MoNb$_4$ (I4/m) by AM05 -> unit cell volume (10 atoms) 171.3 Å³
BaBe2As2 (I4/mmm) by mBEEF -> unit cell volume 197.8 Å³, number of atoms in the cell 10
ζ-vanadium(V) oxide (C2/m) by r2SCAN+D4 -> unit cell volume 515.8 Å³, number of atoms in the cell 42
Pb$_4$P$_5$N$_3$ (R3) by OFR2 -> unit cell volume (hexagonal axes, Z = 3) 753.9 Å³
WPd3 (Pm-3n) by DFT-PBEsol -> unit cell volume (Z = 2) 118.9 Å³
NiMo$_3$Nb$_4$ (Pmmm) by DFT (r2SCAN) -> unit cell volume (8 atoms) 129.3 Å³
ReMoS$_2$Se$_2$ (P$\bar{6}$m2) by optB88-vdW -> unit cell volume (Z = 1) 115.9 Å³
TiHf$_3$C$_4$ (Cmce) by DFT-PBEsol -> unit cell volume 398.1 Å³, number of formula units Z 4
PtC$_2$O$_2$Cl$_2$ (Cmcm) by r2SCAN+D4 -> unit cell volume 661.9 Å³, number of formula units Z 4, volume per atom 23.64 Å³
AgCaSrF$_5$ (P2$_1$2$_1$2$_1$) by DFT (r2SCAN) -> unit cell volume (32 atoms) 454.1 Å³
GaAlSc$_4$N$_6$ (C2/m) by DFT (r2SCAN) -> unit cell volume 252.5 Å³, number of atoms in the cell 24, volume per atom 10.52 Å³
Cd$_2$Hg (I4/mmm) by r2SCAN+rVV10 -> unit cell volume 132.5 Å³, number of atoms in the cell 6
Ir$_2$Hf$_2$Ca (I4/mmm) by rSCAN -> unit cell volume 218.8 Å³, number of atoms in the cell 10
GaAl5N6 (Cm) by DFT-PBE -> unit cell volume (24 atoms) 259.6 Å³
Sn$_2$TlAsTe$_2$ (P$\bar{3}$m1) by r2SCAN+rVV10 -> unit cell volume (Z = 1) 176.3 Å³, volume per atom 29.39 Å³
Mo$_{12}$TiZr$_5$O$_{47}$Se (Cm) by r2SCAN+rVV10 -> unit cell volume (Z = 2) 2045 Å³
monoclinic Na3YCl6 (P21/c) by r2SCAN+rVV10 -> unit cell volume (20 atoms) 483.2 Å³
WTa$_2$Si$_6$ (C222) by DFT (r2SCAN) -> unit cell volume (18 atoms) 252.7 Å³
TaBaS$_3$ (P6$_3$/mmc) by DFT (r2SCAN) -> unit cell volume (Z = 2) 236.7 Å³
D019 SnTi$_3$ (P6$_3$/mmc) by CHGNet 0.3.0 (machine-learned potential) -> unit cell volume (Z = 2) 144.1 Å³
InBN2 (R3m) by MACE-MPA-0 (machine-learned potential) -> unit cell volume (hexagonal axes) 128.0 Å³, number of atoms in the cell 12
Hf$_2$S$_3$ (R$\bar{3}$m) by rVV10 -> unit cell volume (hexagonal axes) 310.3 Å³, number of formula units Z 3, volume per atom 20.68 Å³
Tl$_{14}$CaSr (P4mm) by DFT (r2SCAN) -> unit cell volume 472.8 Å³, number of atoms in the cell 16
Ga$_8$AsP$_3$Sb$_4$ (C2/m) by DFT-PBEsol -> unit cell volume 640.1 Å³, number of formula units Z 2
orthorhombic MoInZnO4 (Imma) by r2SCAN+U -> unit cell volume 346.4 Å³, number of atoms in the cell 28, volume per atom 12.37 Å³
Ni$_4$CoFe$_2$ (Imm2) by EAM (force field) -> unit cell volume (Z = 2) 156.0 Å³, volume per atom 11.14 Å³
Ba6NiAu (P-31c) by PET-OMAD-S (machine-learned potential) -> unit cell volume 748.0 Å³, number of formula units Z 2, volume per atom 46.75 Å³
Al$_4$PtNiCo$_4$Ir$_2$Ti$_4$ (I$\bar{4}$2m) by CHGNet 0.3.0 (machine-learned potential) -> unit cell volume (32 atoms) 431.8 Å³
Al$_3$CuCo (P3m1) by DFT-PBEsol -> unit cell volume (5 atoms) 69.10 Å³, volume per atom 13.82 Å³
PbSn$_2$Si$_5$ (Cm) by r2SCAN+SOC -> unit cell volume (16 atoms) 409.9 Å³
U$_2$ThSe$_3$S$_3$ (P$\bar{6}$2m) by DFT (r2SCAN) -> unit cell volume 204.8 Å³, number of atoms in the cell 9
PdRh$_4$Nb$_5$ (P4/mmm) by DFT (r2SCAN) -> unit cell volume (10 atoms) 157.3 Å³